* tetragonal ZrMgN2 [#141]: perturbation theory (r²SCAN) electronic dielectric constant supplied to AMSET 8.0
* trigonal ZnHg3S4 [#152]: perturbation theory (r²SCAN) electronic dielectric constant supplied to AMSET 8.5
* In2AsP [I-42d]: perturbation theory (r²SCAN) electronic dielectric constant supplied to AMSET 11.0
* monoclinic Ni3Zn2O8 [#12]: perturbation theory (r²SCAN+U) electronic dielectric constant supplied to AMSET 8.9
* rhombohedral Bi3MgSrLi5 [#160], temperature: 600, bands: hse06, carriers: electrons, doping: 19: perturbation theory (r²SCAN) electronic dielectric constant supplied to AMSET 11.0
* orthorhombic ZnMg2O3 [#71], temperature: 300, bands: hse06, carriers: electrons, doping: 19: perturbation theory (r²SCAN) electronic dielectric constant supplied to AMSET 3.5
* orthorhombic cadmium metastannate, temperature: 300, bands: hse06, carriers: electrons, doping: 19: perturbation theory (r²SCAN) electronic dielectric constant supplied to AMSET 4.6